First-principles data

| Compound | Space group | Theory | Result |
|---|---|---|---|
| In1 Ni5 | No. 189 | SevenNet-0 (machine-learned potential) | unit-cell volume 73.32 Å³; number of formula units Z 1 |
| Ba1 N4 Ta1 Ti1 Zr1 | No. 160 | r2SCAN | unit-cell volume (hexagonal axes, 24 atoms) 304.1 Å³; volume per atom 12.67 Å³ |
| Cd4 S4 Te1 Zn1 | No. 44 | PBEsol | unit-cell volume 505.2 Å³; number of atoms in the cell 20 |
| Bi1 Ca1 Pt1 | No. 62 | r2SCAN | unit-cell volume 287.6 Å³; number of formula units Z 4 |
| Mg2 Sr1 Y1 | No. 225 | HSE06 | unit-cell volume (16 atoms) 510.5 Å³ |
| CdHg2Te3 | F222 | r2SCAN | unit-cell volume 676.4 Å³; number of formula units Z 4 |
| Al5 Cu1 Ni3 Ru1 | No. 99 | SevenNet-0 (machine-learned potential) | unit-cell volume (10 atoms) 127.1 Å³; volume per atom 12.71 Å³ |
| SnO | Pmn21 | rVV10 | unit-cell volume (4 atoms) 78.82 Å³; volume per atom 19.71 Å³ |
| VPd2Cu | Fmmm | MACE-MPA-0 (machine-learned potential) | unit-cell volume (Z = 4) 224.6 Å³; volume per atom 14.04 Å³ |
| sodium bismuth disulfide (NaBiS2) | No. 141 | LDA | unit-cell volume (Z = 4) 355.6 Å³ |
| Mo1 S2 Se2 Ta1 | No. 26 | rVV10 | unit-cell volume 250.7 Å³; number of formula units Z 2 |
| Sc4AlSnN2 | P-6m2 | r2SCAN | unit-cell volume (8 atoms) 132.3 Å³ |
| Al2 Cs1 F9 Mg1 | No. 15 | r2SCAN | unit-cell volume 657.3 Å³; number of atoms in the cell 52 |
| Co1 Ni1 Sb2 Zr2 | No. 115 | r²SCAN+rVV10 | unit-cell volume 111.9 Å³; number of formula units Z 1; volume per atom 18.64 Å³ |
| PbCd4Te2Se3 | Cm | LDA | unit-cell volume 614.9 Å³; number of formula units Z 2 |
| Br1 Cs4 I1 O1 | No. 107 | PBEsol | unit-cell volume (14 atoms) 612.4 Å³ |